First-principles data

With DFT (r2SCAN), we obtain for Cu_{i} in trigonal Sc4In2O9 (P-3c1, trigonal) (remark: may include the filling of a band, with the framework broken) a Cu binding energy (one added atom) of -4.48 eV.

With DFT (r2SCAN), we obtain for Cu_{i} in orthorhombic Nb2Mo2O11 (P2_12_12, orthorhombic) (remark: may include the filling of a band) a Cu binding energy (one added atom) of -1.11 eV.